[r²SCAN+D4] triclinic GeTe2Se2S6O18F6 (P-1, no. 2): magnetic moment = 0.00 μB/formula unit
[r²SCAN] tetragonal Ag2NaKCl4 (P4/mmm, no. 123): magnetic moment = 0.00 μB/formula unit
[r²SCAN] tetragonal MnCuNaSe2 (P4/nmm, no. 129): magnetic moment = 0.00 μB/formula unit
[r²SCAN+rVV10] sulvanite-type TaCu3Se4: magnetic moment = 0.00 μB/formula unit